Simulation summary

According to r2SCAN+SOC, Sc4SnSe2S (Imma) has a near-Fermi-level density of states (DOS, window half-width ≈ 0.4 eV) of 0.445 states/eV per atom.
At the r2SCAN+SOC level, Zn-site Au in Y4Ag3Zn (P4/mmm, tetragonal) (1 out of 4) shows a near-Fermi-level density of states (DOS, window half-width ≈ 0.4 eV) of 0.687 states/eV per atom.
At the PBEsol level, BaNi2Sn2O7 (I4/mmm, tetragonal) (remark: not the ground state) shows a near-Fermi-level density of states (DOS, window half-width ≈ 0.4 eV) of 0.168 states/eV per atom, a spin polarisation of the electronic states near the Fermi level of -11.36 %, a G_Hill of 77.21 GPa, an E_VRH of 198.8 GPa, an elastic constant C11 of 290.3 GPa and an elastic constant C12 of 102.4 GPa.
According to HSE06, Mg-site Cd in Mg2Pd3Sn3 (P63/mcm, hexagonal) (1 out of 8) has a near-Fermi-level density of states (DOS, window half-width ≈ 0.4 eV) of 0.275 states/eV per atom.
At the HSE06 level, NiAuCu2Zn4 (R-3m) shows a near-Fermi-level density of states (DOS, window half-width ≈ 0.4 eV) of 0.226 states/eV per atom.
According to HSE06, Sc3Ag3VSe8 (R-3m) has a near-Fermi-level density of states (DOS, window half-width ≈ 0.4 eV) of 0.332 states/eV per atom, a spin polarisation of the electronic states near the Fermi level of 17.65 % and a largest atomic spin magnetic moment of 1.927 Bohr magnetons.
At the PBEsol level, a neutral Al vacancy (site 1 of 4) in AgAl7 (P4/mmm, tetragonal) (periodic cell with 32 atoms) shows a near-Fermi-level density of states (DOS, window half-width ≈ 0.4 eV) of 0.385 states/eV per atom.
At the MS-PBEl level, Ag-site Cd in IrAgCu6 (P4/mmm, tetragonal) (1 out of 4) shows a near-Fermi-level density of states (DOS, window half-width ≈ 0.4 eV) of 0.582 states/eV per atom.
According to HSE06, Cd substituting for Ru (site 2 of 2) in 9R-BaRuO3 (R-3m) (1 in 6) has a near-Fermi-level density of states (DOS, window half-width ≈ 0.4 eV) of 0.258 states/eV per atom.
At the r2SCAN level, Sc8Si5C (I-4, tetragonal) shows a near-Fermi-level density of states (DOS, window half-width ≈ 0.4 eV) of 0.416 states/eV per atom.
At the r2SCAN level, Al-site Zn in Co2AlSi2 (P-3m1, trigonal) (1 out of 9) shows a near-Fermi-level density of states (DOS, window half-width ≈ 0.4 eV) of 0.353 states/eV per atom.
At the r2SCAN+D3(BJ) level, TaVGe (P4/nmm) shows a near-Fermi-level density of states (DOS, window half-width ≈ 0.4 eV) of 0.535 states/eV per atom.